With DFT-r2SCAN, we obtain for hexagonal intermetallic SmPdHg [P-62m] a samarium 5d occupation number per atom of 2.3, a band center ε_5d − EF of occupied Sm states of -2.35 eV, a palladium 4d occupation number per atom of 9.4, a band center ε_4d − EF of occupied Pd states of -3.15 eV, a mercury 5d occupation number per atom of 9.9 and a band center ε_5d − EF of occupied Hg states of -7.75 eV.
With DFT-r2SCAN, we obtain for triclinic yttrium cobalt carbide Y3CoC4 [P-1] a ρ × λ (worst axis) of 46.7 ×10⁻¹⁶ Ω m².
With a dielectric-dependent hybrid + SOC, we obtain for the junction between β-Al1.25Ga0.75O3 and β-AlGaO3, strained to β-Al1.25Ga0.75O3 (010) (remark: this method failed a lab check: barrier for holes) a valence band discontinuity ΔEv (positive if higher in β-Al1.25Ga0.75O3) of -0.0711 eV.
With DFT-r2SCAN, we obtain for glassy Ti0.69N0.31 (remark: a learned potential made the glass; some cells are partly ordered; this method failed its lab check) a total thermal conductivity κ at 300 K of 4.12 W/(m K), an electron thermal conductivity at 300 K of 3.33 W/(m K) and a lattice thermal conductivity at 300 K of 0.79 W/(m K).
Calculations on orthorhombic intermetallic LaNi2Al2 [Fddd] with DFT-r2SCAN yield a main component Vzz of the EFG tensor at La of -2.18 ×10²¹ V/m², an EFG asymmetry (La) of 0.93, an absolute value of the nuclear quadrupole coupling constant of lanthanum of 10.8 MHz, a position of the highest-frequency peak in the lanthanum NQR spectrum of 2.11 MHz, a main component Vzz of the EFG tensor at Ni of 4.95 ×10²¹ V/m² and an EFG asymmetry (Ni) of 0.76.
Calculations on Sr3CaSn4O12 [Pm] with r2SCAN shifted to the HSE06 gap yield a direct absorption onset at α = 1 μm⁻¹ of 4.12 eV, a calculated absorption onset relative to the band gap of 0.44 eV, a direct absorption onset at α = 10 μm⁻¹ of 4.56 eV, a 589 nm absorption coefficient due to k-conserving transitions of 0.00 per μm and a limiting efficiency of a 0.5-micrometre-thick solar cell based on the direct absorption spectrum of 0.0 %.
Calculations on triclinic LiTaO3 (lithium metatantalate) [P-1] with DFT-r2SCAN yield a shear modulus G of 37.0 GPa, a Young's modulus of 95.9 GPa, a Poisson's ratio σ of 0.30, a density ρ of 6.39 g/cm3, a bulk modulus of 67.5 GPa and an elastic anisotropy (universal index) of 3.6. As measured, LiTaO3 (R3c) has a Young's modulus of 200 GPa (approximate value), a density of 7.454 g/cm³ and a bulk modulus of 125.9 GPa (single crystal, 298 K, constant E, Reuss value from measured single-crystal elastic constants). As measured, LiTaO3 (trigonal, R3c) has a shear modulus of 92.02 GPa (298 K, Hill average of measured adiabatic single-crystal elastic constants) and a Poisson's ratio of 0.207 (298 K, Hill average of single-crystal elastic constants).
Calculations on cubic rubidium calcium vanadium fluoride Rb2CaVF6 [Fm-3m] with r2SCAN+U yield a formation energy of -3.4 eV per atom.